Computed values

Formula; Symmetry; Case; Method; Longitudinal modulus, as AMSET was given it [GPa]
α-stannous oxide; -; temperature: 900, bands: hse06, carriers: electrons, doping: 19; strained cells' stresses (r2SCAN); 71
rhombohedral germanium monotelluride; -; -; strained cells' stresses (r2SCAN+rVV10); 75
ZnPdF6; R-3; -; strained cells' stresses (r2SCAN+rVV10); 94
trigonal Hg3ZnS4; No. 152; -; strained cells' stresses (r2SCAN+rVV10); 66